DFT results

At the rev-vdW-DF2 level, PdGd in Cmcm shows a unit-cell volume of 181.4 Å³, a number of atoms in the cell of 8 and a volume per atom of 22.67 Å³.
At the r2SCAN+U level, V3Ca5O13 in P-3 shows a unit-cell volume (42 atoms) of 569.9 Å³.
At the r2SCAN+rVV10 level, InY6Se3 in P21/m shows a unit-cell volume of 537.4 Å³ and a number of atoms in the cell of 20.
According to DFT-PBEsol, GePtO4 in Cmmm has a unit-cell volume (Z = 2) of 121.9 Å³.
At the DFT-r2SCAN level, wurtzite-stannite CdCu2SiS4 shows a unit-cell volume (Z = 2) of 305.8 Å³ and a volume per atom of 19.11 Å³.
At the DFT-r2SCAN level, Mo2ThInN5 in P-1 shows a unit-cell volume of 937.4 Å³ and a number of formula units Z of 8.
At the DFT-r2SCAN level, Fe2ThGeSi in I4mm shows a unit-cell volume of 170.4 Å³ and a number of formula units Z of 2.
At the r2SCAN+D3(BJ) level, MoRe2S4Se2 in P-6m2 (remark: doubtful) shows a unit-cell volume of 175.8 Å³, a number of formula units Z of 1 and a volume per atom of 19.53 Å³.